Calculated properties

DFT-r2SCAN predicts that the (210) surface of CoRhSi (Pnma) (slab: large) has a ΔE_ads(H2O) at the r²SCAN level of -0.54 eV, a ΔE_ads(NH3) at the r²SCAN level of -0.91 eV and a r2SCAN adsorption energy difference (H2O minus NH3) of 0.37 eV.